First-principles data

[r²SCAN+rVV10] MgCdTe2 (magnesium cadmium telluride) (P3m1): isochoric heat capacity (50 K) = 45.6 J/(mol K), isochoric heat capacity (100 K) = 73.2 J/(mol K), isochoric heat capacity (200 K) = 90.8 J/(mol K), isochoric heat capacity (298 K) = 95.6 J/(mol K), isochoric heat capacity (600 K) = 98.8 J/(mol K), isochoric heat capacity (1000 K) = 99.2 J/(mol K)
[r²SCAN] SrZn2N2 (P-3m1): isochoric heat capacity (50 K) = 21.0 J/(mol K), isochoric heat capacity (100 K) = 54.5 J/(mol K), isochoric heat capacity (200 K) = 91.5 J/(mol K), isochoric heat capacity (298 K) = 106.5 J/(mol K), isochoric heat capacity (600 K) = 119.5 J/(mol K), isochoric heat capacity (1000 K) = 123.0 J/(mol K)